BaNiZn in P6$_{3}$/mmc; DFT-r2SCAN; ρλ product along [001]: 21.65 10⁻¹⁶ Ω m²
Mg$_{3}$Cu$_{2}$ in P$\bar{3}$m1; DFT-PBEsol; ρλ product along [001]: 7.816 10⁻¹⁶ Ω m²
Hf$_{3}$TaPd$_{2}$ in P4mm; DFT-r2SCAN (remark: doubtful: two programs disagree under PBEsol); ρλ product along [001]: 23.03 10⁻¹⁶ Ω m²
LaCa4Mg in P4/mmm, on the lattice of SrCa4Mg; DFT-PBEsol; ρλ product along [001]: 39.61 10⁻¹⁶ Ω m²
Sr$_{3}$InO in Pm$\bar{3}$m, biaxially strained by +2% in the (001) plane; DFT-r2SCAN; ρλ product along [001]: 16.73 10⁻¹⁶ Ω m²; E$_{strain}$: 0.712 meV/atom; mean in-plane stress (negative in compression): 0.441 GPa